{"compound": "intermetallic Rh5Mg", "space_group": "Cmmm", "method": "DFT-LDA", "unit cell volume (Z = 2) [Å³]": 162.9, "volume per atom [Å³]": 13.57}
{"compound": "intermetallic Gd2MgSn2", "space_group": "P4/mbm", "method": "r²SCAN", "cell volume V (10 atoms) [Å³]": 270.5}
{"compound": "LiAlO2", "space_group": "Pna21", "method": "GGA-PBE", "unit cell volume [Å³]": 166.2, "number of atoms in the cell": 16}
{"compound": "Ga2B3N3P2", "space_group": "I-4m2", "method": "r²SCAN", "remark": "doubtful: it relaxed to a cell whose proportions differ from the given one's by over 8%", "cell volume V (20 atoms) [Å³]": 205.2}
{"compound": "In3GaTeSe2S", "space_group": "P2/m", "method": "rev-vdW-DF2", "unit cell volume [Å³]": 470.2, "number of atoms in the cell": 16, "volume per atom [Å³]": 29.39}
{"compound": "intermetallic Ni3In7", "space_group": "Im-3m", "method": "r²SCAN", "conventional cell volume [Å³]": 774.4, "number of formula units Z": 4}
{"compound": "intermetallic V6RhPd", "space_group": "Pm-3", "method": "r²SCAN", "volume of the conventional unit cell [Å³]": 108.0, "number of atoms in the cell": 8}
{"compound": "ScVO4 (scandium vanadium oxide)", "space_group": "P2/c", "method": "GGA-PBEsol", "unit cell volume [Å³]": 120.9, "number of formula units Z": 2, "volume per atom [Å³]": 10.07}
{"compound": "SnSi2 (tin silicide)", "space_group": "I-4m2", "method": "r²SCAN", "unit cell volume (12 atoms) [Å³]": 295.4}
{"compound": "GeS2", "space_group": "P63/mmc", "method": "r2SCAN+D3(BJ)", "unit cell volume [Å³]": 111.6, "number of atoms in the cell": 6, "volume per atom [Å³]": 18.59}
{"compound": "intermetallic TiNi4Cu3", "space_group": "I4/mmm", "method": "GGA-PBEsol", "unit cell volume (Z = 2) [Å³]": 179.4, "volume per atom [Å³]": 11.21}
{"compound": "intermetallic Ba2Pt", "space_group": "R-3m", "method": "GGA-PBEsol", "cell volume (hexagonal axes, Z = 3) [Å³]": 383.2}